compound  space group  case  method  remark  result
Ge4 S4 Se1 Sn2 Te1  Cm, No. 8  (001)-plane biaxial strain: -1.5%  PET-MAD-S 1.6 (machine-learned potential)  doubtful: it relaxed to a cell whose proportions differ from the given one's by over 8%; without LO-TO splitting  ω_max(Γ) 270 cm-1
GeSn (Sn content 63.3%)  Fd3̄m, No. 227  randomly mixed alloy  r2SCAN  -  ΔE_mix 49.4 meV atom⁻¹; solid-solution interaction parameter W 0.213 eV per shared site; density 5.55 g/cc; excess volume over the linear Vegard interpolation between end members 0.3 %
beta-Al2TiO5  Cmcm  +2.4% uniaxial strain along [010]  MACE-MPA-0 (machine-learned potential)  -  energy relative to the unstrained structure 5.068 meV atom⁻¹; uniaxial stress (+ tensile, − compressive) 6.421 GPa
amorphous 86.9Ta₂O₅-13.1SiO₂ (mol%)  -  -  r²SCAN+rVV10  a learned potential made the glass  density 7.03 g/cc